r²SCAN run on Nb5GeB2 (I4/mcm) (remark: metallic, and in good metals electrons carry most of the heat) finished: K/G = 1.48, longitudinal acoustic velocity = 7.23 km s⁻¹, transverse sound velocity = 4.31 km s⁻¹, mean acoustic wave velocity = 4.77 km s⁻¹, TD = 584 K, minimum lattice thermal conductivity = 1.5 W/mK
GGA-PBEsol run on ordered InGaSn0.5Ge0.5Se3 (Amm2), (001) in-plane biaxial strain of +2.25% finished: density of states within about 0.4 eV of the Fermi energy = 0.402 states/eV per atom, ΔE vs. the undeformed cell = 7.119 meV per atom, mean in-plane stress σ∥ (positive = tensile) = 2.025 GPa
r²SCAN run on Mg2Co5SiB2 (P4/mbm) finished: Im ε_inter at ħω = 0.5 eV = 62, Im ε_inter at ħω = 0.75 eV = 29, Im ε_inter at ħω = 1 eV = 22, Im ε_inter at ħω = 1.25 eV = 25, Im ε_inter at ħω = 1.5 eV = 24, Im ε_inter at ħω = 2 eV = 17
r²SCAN run on Hf2TiV6Mn3 (Immm) finished: calculated bandgap energy = 0.00 eV
r²SCAN run on HfZrO4 (Pc), Sr on Hf's site next to interstitial H, an ordered alloy finished: complex binding energy (energy cost of separating the pair) for (Sr_Hf–H_i)′ formed from Sr_Hf′′ + H_i^• = 0.46 eV, complex binding energy (energy cost of separating the pair) for (Sr_Hf–H_i)′′′ formed from Sr_Hf′′ + H_i′ = 0.42 eV
r²SCAN run on MgNiSn2 (Cmmm) finished: Ni 3d orbital occupancy per atom = 9.0, occupied Ni 3d band center relative to the Fermi level = -2.08 eV, Sn 5s orbital occupancy per atom = 1.5, occupied Sn 5s band center relative to the Fermi level = -7.76 eV, Sn 5p orbital occupancy per atom = 2.9, occupied Sn 5p band center relative to the Fermi level = -3.41 eV
r²SCAN run on CrSnTaO6 (P-31c), 119Sn Mössbauer effect finished: δIS (Sn, rel. to CaSnO3 or SnO2) = 0.13 mm/s, quadrupole splitting ΔEQ of Sn = -0.40 mm/s, electric field gradient Vzz at Sn = 4.80 ×10²¹ V/m², EFG asymmetry parameter η at the Sn site = 0.00
r²SCAN run on KNa2PO3S (Cm) finished: S 3p orbital occupancy per atom = 5.0, DOS-weighted average of E − E_VBM over occupied S 3p states = -0.93 eV
r²SCAN run on BiPdSnO6 (P-31c) finished: bulk resistivity times mean free path along the axis where the product is largest = 37.5 ×10⁻¹⁶ Ω m²
r2SCAN+rVV10 run on C10H8BCl2N2 (P-1) finished: electric field gradient Vzz at B = 0.71 ×10²¹ V/m², EFG asymmetry parameter η at the B site = 0.88, magnitude of the B quadrupole coupling constant = 0.694 MHz, max. NQR freq. (B) = 0.390 MHz
r2SCAN+U run on Fe3V(PO4)4 (Pm) finished: average volume per atom = 11.5 Å3/atom
r²SCAN run on Sc3Ni2In3 (P-62m) finished: compression modulus = 93 GPa